When Fe6CoPd in R-3m is calculated with r2SCAN+SOC, the magnetocrystalline anisotropy K is -0.11 MJ/m³, the magnetocrystalline anisotropy energy is -0.0093 meV per magnetic atom and the spin magnetisation is 2.28 T.